Simulation summary

Hf2SiN (space group P6_3/mmc) / DFT (r2SCAN) / lowest optical phonon frequency at Γ (imaginary shown as negative): 69.08 cm^-1
W3S8O (space group Cmmm), at 4 GPa / DFT (r2SCAN) / lowest optical phonon frequency at Γ (imaginary shown as negative): -469.6 cm^-1
CuSnAsSe (space group R3m), constrained to the CuGeAsSe lattice / DFT-PBEsol / lowest optical phonon frequency at Γ (imaginary shown as negative): 20.20 cm^-1
NbMoSe3Te (space group P3m1) / r2SCAN+D3(BJ) / lowest optical phonon frequency at Γ (imaginary shown as negative): 23.47 cm^-1
As2Al2N3P (space group Pmm2) / DFT-PBEsol / lowest optical phonon frequency at Γ (imaginary shown as negative): 77.40 cm^-1
Pt2Mo-type VNi2, biaxial ε∥ = +1.6%, (010) plane / DFT (r2SCAN) / lowest optical phonon frequency at Γ (imaginary shown as negative): 195.0 cm^-1
Ba2CdIn2O6 (space group C2/m) / MACE-MPA-0 (machine-learned potential) / lowest optical phonon frequency at Γ (imaginary shown as negative): -88.31 cm^-1
LiCaCoH6 (space group F-43m) / DFT-PBEsol / lowest optical phonon frequency at Γ (imaginary shown as negative): 202.4 cm^-1 / mean electronic dielectric constant ε∞: 4.606 / n∞ (orientational average): 2.146 / refractive index difference ne − no: 0.000
orthorhombic GeS (space group Pnma), +3% shear deformation between [010] and [100] / rVV10 / lowest optical phonon frequency at Γ (imaginary shown as negative): 42.13 cm^-1
SiAsS (space group P-1), -1.2% uniaxial strain along [100] / rVV10 / lowest optical phonon frequency at Γ (imaginary shown as negative): 105.4 cm^-1
Cs2SnCl5I (space group I4mm) / r2SCAN+D3(BJ) / lowest optical phonon frequency at Γ (imaginary shown as negative): 35.78 cm^-1 / mean electronic dielectric constant ε∞: 3.035 / n∞ (orientational average): 1.742
KCuH2 (space group I-42d) / DFT (r2SCAN) / lowest optical phonon frequency at Γ (imaginary shown as negative): 77.11 cm^-1
YCuSe2 (space group Pnma) / DFT (r2SCAN) / lowest optical phonon frequency at Γ (imaginary shown as negative): 33.12 cm^-1 / isotropic average of the lattice thermal conductivity tensor at 300 K: 1.217 W/m-K / isotropic average of the lattice thermal conductivity tensor at 300 K in the absence of isotopic disorder: 1.219 W/m-K
GaAlPSb (space group Pmm2), biaxial ε∥ = +1%, (010) plane / DFT (r2SCAN) / lowest optical phonon frequency at Γ (imaginary shown as negative): 89.02 cm^-1 / isotropic average of the lattice thermal conductivity tensor at 300 K: 29.23 W/m-K / isotropic average of the lattice thermal conductivity tensor at 300 K in the absence of isotopic disorder: 30.10 W/m-K
Cd2Zn4S3Se3 (space group P3m1), biaxial ε∥ = -0.5%, (10-10) plane / PET-OMAD-S (machine-learned potential) / lowest optical phonon frequency at Γ (imaginary shown as negative): 27.54 cm^-1
BaSr3SbBr5 (space group Imm2), -2.4% biaxial strain in the (010) plane, other dimensions held / DFT (r2SCAN) / lowest optical phonon frequency at Γ (imaginary shown as negative): 36.95 cm^-1 / mean electronic dielectric constant ε∞: 3.990 / n∞ (orientational average): 1.997
LuCoIrGe2 (space group I-4m2), (001) biaxial strain, ε∥ = +1.5%, ε⊥ = 0 / DFT-PBEsol / lowest optical phonon frequency at Γ (imaginary shown as negative): 84.44 cm^-1
Ca2HgF6 (space group Immm) / PET-MAD-S 1.6 (machine-learned potential) / lowest optical phonon frequency at Γ (imaginary shown as negative): 97.77 cm^-1
ZrMoTe4 (space group Pmmn) / rVV10 / lowest optical phonon frequency at Γ (imaginary shown as negative): 16.24 cm^-1
CaMnF6 (space group R-3m) / DFT-PBEsol / lowest optical phonon frequency at Γ (imaginary shown as negative): -47.71 cm^-1
Cu2CrS4 (space group P-42m), +1% biaxial strain in the (001) plane / DFT (LDA) / lowest optical phonon frequency at Γ (imaginary shown as negative): 93.71 cm^-1
Ti3VC2Sb2 (space group P3m1) / PET-OMAD-S (machine-learned potential) / lowest optical phonon frequency at Γ (imaginary shown as negative): 83.78 cm^-1
YSc2Ga3N6 (space group P-3m1) / PET-OMat-S (machine-learned potential) / lowest optical phonon frequency at Γ (imaginary shown as negative): -135.7 cm^-1
NaAlSnTeSe3 (space group P1), at 4 GPa / DFT (r2SCAN) / lowest optical phonon frequency at Γ (imaginary shown as negative): 51.19 cm^-1 / mean electronic dielectric constant ε∞: 6.349 / n∞ (orientational average): 2.520